Calculations on Am3AlS6 [No. 36] with DFT (r2SCAN) yield an orbital-resolved DOS at E_F for Al 3p (eV⁻¹ per Al atom) of 0.013, an orbital-resolved DOS at E_F for Am 6d (eV⁻¹ per Am atom) of 0.049, an orbital-resolved DOS at E_F for Am 5f (eV⁻¹ per Am atom) of 1.01 and an orbital-resolved DOS at E_F for S 3p (eV⁻¹ per S atom) of 0.11.
With hybrid DFT (HSE06), we obtain for the (0001) surface of BaCa(CO3)2 [P321] (ending in half a plane of Ca over CO3, from the bulk band edges) a surface ionisation energy of 6.06 eV.
With GLLB-SC, we obtain for SnBe2GeAs4 [No. 82] (remark: doubtful) a conduction-band effective mass of 0.33 m_e.
With r2SCAN+rVV10 with HSE06 band edges, we obtain for I41/amd YSi2(001) on I-42d ZnSnP2(100) (remark: this method failed a lab check: a barrier's change between two metals on one substrate) a φ_Bn of 0.878 eV and a φ_Bp of 0.839 eV.
Calculations on Zn3Te2Se [Cc] with r2SCAN + spin-orbit coupling yield a σ/τ (undoped, best-conducting axis, 900 K) of 0.00028 ×10¹⁸ per Ω m s, a second-largest principal value of intrinsic σ/τ at 900 K of 0.00026 ×10¹⁸ per Ω m s and an electrical conductivity divided by relaxation time (undoped, third-best conducting axis, 900 K) of 0.00026 ×10¹⁸ per Ω m s.
Calculations on Bi2CuNaO2S2 [No. 115] with r2SCAN+D3(BJ) yield a theoretical VBM–CBM gap of 1.05 eV.
Calculations on Pt2Ba6Br3Cl [No. 12] with r2SCAN+rVV10 yield a maximum ρλ over the transport axes of 303 ×10⁻¹⁶ Ω m².
Calculations on fluorine at the oxygen position (site 7 of 8) in TiHfGe2O8 [No. 6] (1 out of 32) with r2SCAN+rVV10 yield a total spin moment per cell of 1 Bohr magnetons and a max. atomic spin moment m_s of 0.287 Bohr magnetons.